Crystal, Symmetry, Theory, Energy above the convex hull [meV atom⁻¹], Atomization energy per atom [eV/atom], Density ρ [g/cm³], Energy of formation including the spin-orbit interaction [eV/atom]
strontium calcium iridium oxide Sr₂CaIrO₆, "I4/m, No. 87", r2SCAN, 13, 5.34, 6.09, -2.362